Calculated properties

## zircon-type hafnium silicate, O-vacancy-assisted migration of O-site N, q = +1
hybrid DFT (HSE06) results
remark: In r2SCAN a form with the empty site further from the guest, or the host further rearranged, lies up to 0.4 eV below the lowest compact form; this method missed its lab check
E<sub>m</sub> along [1 0 0]: 2.19 eV

## corundum alumina (R-3c, no. 167), O-vacancy-assisted migration of O-site S, q = +2
DFT (r2SCAN) results
migration barrier in all three dimensions: 2.32 eV
peak energy of the highest guest-atom jump: 2.32 eV

## rutile tin dioxide, F hopping between interstitial positions, q = -1
RPA+ on HSE06's orbitals results
remark: this method missed its lab check
E<sub>m</sub> along [0 0 1]: 0.08 eV

## β-gallium oxide, Al hopping between interstitial positions, q = +3
hybrid DFT (HSE06) results
remark: this method missed its lab check
E<sub>m</sub> along [0 0 1]: 0.82 eV

## TiSi2 (Fddd), Ru migration by the vacancy mechanism, C54, on Ti's site, paired with a vacancy of Ti
DFT (r2SCAN) results
E<sub>m</sub> along [0 1 1]: 4.27 eV
peak energy of the highest guest-atom jump: 4.11 eV
migration barrier ΔE<sub>m</sub> in all three dimensions (upper limit): 4.49 eV

## zinc-blende ZnSe (F-43m, no. 216), C hopping between interstitial positions, q = +2
hybrid DFT (HSE06) results
migration barrier in all three dimensions: 0.80 eV

## Ge (Fd-3m), Hf migration by the interstitial mechanism, diamond-cubic, charge +2, unpaired electrons: 2
hybrid DFT (HSE06) results
migration barrier in all three dimensions: 1.66 eV

## X1-holmium monosilicate, vacancy-mediated Ho self-diffusion, ion charge: 3, path: the easiest
HSE06 on a learned potential's paths results
migration barrier E<sub>m</sub>: 2.37 eV

## hexagonal lanthanum oxide, O-vacancy-assisted migration of O-site S, q = 0
RPA+ on r²SCAN's orbitals results
remark: At the highest saddle the closed shell isn't the lowest electronic state; In r2SCAN a state with 2 unpaired electrons is lower at the lowest form or the saddle, and no path was calculated in it; r2SCAN's gap at that k-point is only 0.32 eV in one structure, and the RPA is unsure at small gaps; this method missed its lab check
activation energy for migration in the (0 0 1) plane: 3.40 eV

## monoclinic hafnium oxide, Hf-vacancy-assisted migration of Hf-site Zr, q = -4
hybrid DFT (HSE06) results
remark: this method missed its lab check
E<sub>m</sub> along [0 0 1]: 3.23 eV

## ZrSiO4, Li migration by the interstitial mechanism, zircon-type, charge +1
DFT (r2SCAN) results
remark: this method missed its lab check
E<sub>m</sub> along [0 0 1]: 0.07 eV

## TiO2, Cu migration by the interstitial mechanism, anatase, charge +2, unpaired electrons: 1
RPA+ on r²SCAN's orbitals results
remark: this method missed its lab check
migration energy for three-dimensional diffusion: 0.96 eV

## rock-salt strontium sulfide, vacancy-mediated Sr self-diffusion, q = -2
CCSD(T) embedded in RPA+ results
remark: not checked against measurements
E<sub>mig</sub> for a single NN jump of 4.27 Å: 1.98 eV

## BN (P63/mmc), V migration by the interstitial mechanism, hexagonal, charge +2, unpaired electrons: 3
DFT (r2SCAN) results
(0 0 1) in-plane migration barrier: 1.50 eV

## HfZrO4 (Pc), Pd migration by the interstitial mechanism, ordered ferroelectric, charge 0
DFT (r2SCAN) results
E<sub>m</sub> along [1 0 0]: 0.96 eV
diffusion barrier in the (0 1 0) plane (upper limit): 1.12 eV
migration barrier ΔE<sub>m</sub> in all three dimensions (upper limit): 2.21 eV

## zinc-blende boron arsenide, Ta hopping between interstitial positions, q = 0, unpaired electrons: 1
DFT (r2SCAN) results
remark: this method missed its lab check
migration energy for three-dimensional diffusion: 3.16 eV

## Sr2Ag2SeSF2 (P4mm), Ag migration by the vacancy mechanism, charge: 1, path: the easiest
HSE06 on a learned potential's paths results
migration barrier E<sub>m</sub>: 0.06 eV

## bulk 2H-tungsten disulfide (P6<sub>3</sub>/mmc, no. 194), S-vacancy-assisted migration of S-site Se, q = 0
hybrid DFT (HSE06) results
remark: At the highest saddle the closed shell isn't the lowest electronic state; If the spin changes on the way, to 2 unpaired electrons, the barrier in r2SCAN could be as low as 3.18 eV; If the spin changes on the way, to 2 unpaired electrons, the barrier in HSE06 could be as low as 3.23 eV
(0 0 1) in-plane migration barrier: 3.47 eV
peak energy of the highest guest-atom jump: 3.08 eV

## rhombohedral yttrium oxyfluoride, C hopping between interstitial positions, q = +4
RPA+ on r²SCAN's orbitals results
remark: In r2SCAN a form with the displaced host atom further from the guest, or the host further rearranged, lies up to 0.2 eV below the lowest compact form; In r2SCAN the search met a form with two or more host atoms on other elements' sites, 1.8 eV under the path's top; this method missed its lab check
activation energy for migration in the (0 0 1) plane: 1.44 eV

## bulk 2H-molybdenum disulfide (P6<sub>3</sub>/mmc, no. 194), Ar hopping between interstitial positions, q = 0
hybrid DFT (HSE06) results
remark: r2SCAN's barrier changed by -0.35 eV from the smaller supercell to the larger, so it may not be converged in the cell's size
(0 0 1) in-plane migration barrier: 1.41 eV

## CdHgTe<sub>2</sub> (P-4m2, no. 115), Cd hopping between interstitial positions, ion charge: 2, path: the easiest
r²SCAN+rVV10 on a learned potential's paths results
migration barrier E<sub>m</sub>: 0.50 eV

## wurtzite zinc oxide, Ar hopping between interstitial positions, q = 0
DFT (r2SCAN) results
remark: this method missed its lab check
activation energy for migration in the (0 0 1) plane: 0.69 eV

## 4H-silicon carbide, P hopping between interstitial positions, q = -1
RPA+ on HSE06's orbitals results
remark: this method missed its lab check
activation energy for migration in the (0 0 1) plane: 1.32 eV

## GaN, Al migration by the interstitial mechanism, wurtzite, charge +3
hybrid DFT (HSE06) results
remark: this method missed its lab check
activation energy for migration in the (0 0 1) plane: 1.25 eV